{"compound": "C₈H₂₄N₆NiO₄", "space_group": "P-1, triclinic", "method": "r2SCAN+rVV10", "total spin moment [μB per formula unit]": 2.00}
{"compound": "LiVMo₂S₆", "space_group": "P6₃/mcm, hexagonal", "method": "r²SCAN", "net magnetic moment [μB per formula unit]": 0.00}
{"compound": "MgSc6Si2S14", "space_group": "P3", "method": "r²SCAN", "M_tot [μB per formula unit]": 0.00}
{"compound": "Cu₂InAlSeS₃", "space_group": "P1, triclinic", "method": "r²SCAN", "magnetic moment per formula unit [μB]": 0.00}
{"compound": "Cr2NbO8", "space_group": "C2/m", "method": "r2SCAN+rVV10", "remark": "the magnetic order is undecided", "M_tot [μB per formula unit]": 1.0}
{"compound": "Rb8Ag2PbBi5", "space_group": "P1", "method": "r2SCAN+rVV10", "M_tot [μB per formula unit]": 0.74}
{"compound": "NiPd₄", "space_group": "I4/mmm, tetragonal", "method": "r²SCAN", "magnetic moment per formula unit [μB]": 2.16}
{"compound": "Ag₂HgGeTe₄", "space_group": "I-4, tetragonal", "method": "r²SCAN", "net moment per formula unit [μB]": 0.00}
{"compound": "MnNi₂Zn₂", "space_group": "P2/m, monoclinic", "method": "r²SCAN", "magnetic moment [μB per formula unit]": 0.00}
{"compound": "CoPt₂Ni₅", "space_group": "I4/mmm, tetragonal", "method": "OFR2", "magnetic moment [μB per formula unit]": 5.65}
{"compound": "Li₂BaPb", "space_group": "Pmmn, orthorhombic", "method": "r2SCAN+rVV10", "total magnetic moment [μB/formula unit]": 0.00}
{"compound": "Ba₆Ge₂O", "space_group": "P2₁/c, monoclinic", "method": "r²SCAN", "total magnetic moment [μB per formula unit]": 0.00}
{"compound": "LiMn2SbO6", "space_group": "R3", "method": "r²SCAN", "net magnetic moment [μB/formula unit]": 2.0}
{"compound": "Y₃Sc₂Ge₃", "space_group": "P6₃/mcm, hexagonal", "method": "r²SCAN", "remark": "the magnetic order is undecided", "net magnetic moment per f.u. [μ_B]": 0.70}
{"compound": "NiIr₅", "space_group": "Pmmn, orthorhombic", "method": "r²SCAN", "total spin moment [μB per formula unit]": 0.00}
{"compound": "Mn4FeAl5", "space_group": "P4/mmm", "method": "HSE", "remark": "doubtful: the cells may be in different spin or electronic states, so their differences needn't come from the stated change; other calculations of this phase find no net moment", "net magnetic moment [μB per formula unit]": 12.80}